| Formula | Symmetry | System | Theory | Remark | Result |
|---|---|---|---|---|---|
| CdHg3H4Br4 | P1 | - | r²SCAN | doubtful: the cell and its end members may not have kept one structure | energy of mixing from HgHBr and CdHBr in the P1 structure -21.31 meV/atom |
| copper germanate (CuGeO3) | C2/m | two-dimensional structure, 1L | r²SCAN+D3(BJ) | not the ground state | cleavage energy 0.45 J/m2 |
| Cm3Si2S8I | C2/c | - | r²SCAN | - | electrons per atom (filled shells, I 5p) 5.3; band centre from the valence band top (filled shells, I 5p) -1.19 eV |
| Pd5PtCu6 | Cmmm | - | r²SCAN | - | elastic constant (C44) 98.3 GPa; elastic constant (C55) 98.9 GPa; elastic constant (C66) 16.3 GPa |
| LaZnPO | P4/nmm | Ni substitutional on Zn (Ni_Zn), defect formation energy minimized over growth conditions | r²SCAN with HSE06 band edges | further charges may be stable | formation energy with Fermi level at valence band top (charge +2) 1.02 eV; formation energy with Fermi level at valence band top (charge 0) 0.88 eV; formation energy with Fermi level at valence band top (charge -1) 1.69 eV; formation energy with Fermi level at valence band top (charge -2) 2.90 eV |
| Sr3Al2P4 | C2/c | - | HSE06+SOC | - | undoped carriers of each sign (900 K) 3.2e+14 per cm³ |
| La4Fe | Fdd2 | - | r²SCAN | - | log moment slope with log volume 5.19; hydrostatic bulk modulus 25.6 GPa |
| Ag3NiIn2 | Pm | - | r²SCAN | - | highest zone-centre vibration of the computed cell 183.5 cm⁻¹ |
| MoSe2(0001) (P63/mmc)/BaSiF6(11-20) (R-3m) heterostructure | - | - | r²SCAN+rVV10 with HSE06 band edges | - | valence offset (film less substrate) 5.11 eV; conduction offset (film less substrate) -3.80 eV |
| Y2MgZn4Al3 | P-4m2 | - | r²SCAN | - | interband ε2 (0.5 eV) 44; interband ε2 (0.75 eV) 24; interband ε2 (1 eV) 20; interband ε2 (1.25 eV) 22; interband ε2 (1.5 eV) 23; interband ε2 (2 eV) 25 |
| Ta3W2 | I4/mmm | - | GGA-PBEsol | - | formation energy -0.09 eV/atom |
| rock-salt strontium telluride | Fm-3m | F substitutional on Te (F_Te), defect formation energy minimized over growth conditions | r²SCAN+rVV10 with HSE06 band edges | further charges may be stable | formation energy with Fermi level at valence band top (charge +1) -0.80 eV; formation energy with Fermi level at valence band top (charge -1) 4.13 eV |
| Cu2ZnSiTe4(001) (I-42m) on top of CaMg2N2(0001) (P-3m1) | - | - | r²SCAN+rVV10 | - | work of separation 0.846 J/m²; shortest distance across 1.96 Å; interface dipole 1.24 eV |
| titanium(III) phosphate (TiPO4) | Pnma | - | r²SCAN+U | - | other spins edge below the valence band top 2.57 eV; other spins edge above the conduction band bottom 0.66 eV |
| copper indium sulfide (CuInS2) | Pna21 | at 300 kelvin | r²SCAN | - | lattice thermal conductivity within one 100 nm grain (a) 3.3 W/(m K); lattice thermal conductivity within one 100 nm grain (b) 3.1 W/(m K); lattice thermal conductivity within one 100 nm grain (c) 3.8 W/(m K) |
| Zr3Fe4Ge2Si2 | Immm | - | r²SCAN | - | states at the Fermi level per eV per atom of its element (Zr 4d) 0.53; states at the Fermi level per eV per atom of its element (Fe 3d) 0.79; states at the Fermi level per eV per atom of its element (Ge 4s) 0.008; states at the Fermi level per eV per atom of its element (Ge 4p) 0.12; states at the Fermi level per eV per atom of its element (Si 3p) 0.13 |